PdFe [R-3m] | DFT-PBE | unit-cell volume (hexagonal axes): 83.36 Å³ | number of atoms in the cell: 6
AlB2-type ScB2 [P6/mmm] | DFT (LDA) | unit-cell volume (Z = 1): 28.75 Å³ | volume per atom: 9.584 Å³
Cu3Zn2Ca [Cmmm] | vdW-DF-cx | unit-cell volume: 186.4 Å³ | number of atoms in the cell: 12
Ga5CuTi4 [P4/m] | PET-OMat-S (machine-learned potential) | unit cell volume (10 atoms): 154.3 Å³
h-RuZrAs | r²SCAN+rVV10 | unit cell volume (9 atoms): 146.5 Å³ | volume per atom: 16.28 Å³
AlSc2Ga2N5 [R-3m] | DFT-r2SCAN | unit cell volume (hexagonal axes): 298.8 Å³ | number of formula units Z: 3
GeS2-II | DFT-HSE06 | unit cell volume: 294.8 Å³ | number of formula units Z: 4
C40 TaSi2 [P6422] | DFT-PBEsol | volume of the unit cell (9 atoms): 129.3 Å³
Ti4HfN4 [I4/m] | DFT-r2SCAN | unit-cell volume (Z = 2): 197.1 Å³ | volume per atom: 10.95 Å³
Heusler AlCu2Zr [Fm-3m] | DFT-r2SCAN | volume of the unit cell (Z = 4): 238.9 Å³
Al8Ga7Ag16LuS32 [I-4] | r²SCANh | volume of the conventional unit cell (128 atoms): 2767 Å³
Ge2N2O [Cmc21] | DFT-PBE | unit cell volume: 285.7 Å³ | number of formula units Z: 4 | volume per atom: 14.29 Å³
OsLiF6 [R-3] | DFT-r2SCAN (remark: doubtful: two programs disagree under PBEsol) | cell volume (hexagonal axes): 293.0 Å³ | number of atoms in the cell: 24
kuksite (Pb3Zn3TeO14P2) | DFT-r2SCAN | volume of the conventional unit cell: 317.6 Å³ | number of atoms in the cell: 23
PtLi2Sb [F-43m] | DFT-PBE | cell volume V (Z = 4): 257.3 Å³ | volume per atom: 16.08 Å³
Ba2RhAuGe [P4/nmm] | DFT-r2SCAN | cell volume: 312.2 Å³ | number of atoms in the cell: 10 | volume per atom: 31.22 Å³